- K3Os(SO2)(CN)4·H2O (P-1): r²SCAN+rVV10 O–H nearest-neighbor distance 0.97 Å, C–N nearest-neighbor distance 1.17 Å, O–S nearest-neighbor distance 1.49 Å, Os–C nearest-neighbor distance 2.01 Å, K–O nearest-neighbor distance 2.72 Å
- Ca<sub>3</sub>Al<sub>4</sub>Si<sub>2</sub> (C2/m, no. 12): DFT-r2SCAN V<sub>zz</sub>(Si) -0.39 ×10²¹ V/m², η<sub>Q</sub>(Si) 0.63
- MgCo2 (Fd-3m), spins parallel: EV93 magnetic moment 0.97 μ_B/atom
- HfCuIn (Cmcm, no. 63): DFT-r2SCAN Re(ε) at 633 nm 4.5, ε<sub>2</sub> at 633 nm 23
- FeNi (P-6m2, no. 187): DFT-r2SCAN wavelength at the reflectance minimum 540 nm, minimum reflectance of the dip 55 %
- NdZnSn(10-10) surface (P6<sub>3</sub>/mmc, no. 194), terminated by a half-occupied layer of Nd, with ZnSn beneath: DFT-r2SCAN vacuum work function 3.09 eV
- SrCu<sub>2</sub>O<sub>3</sub> (Cmmm, no. 65): DFT-HSE06 (remark: doubtful: it includes the strain energy of another functional's geometry) ΔH<sub>f</sub> -1.25 eV/atom
- Cd<sub>3</sub>SeTe<sub>2</sub> (P6<sub>3</sub>mc, no. 186): WC volume per atom 32.0 Å³/atom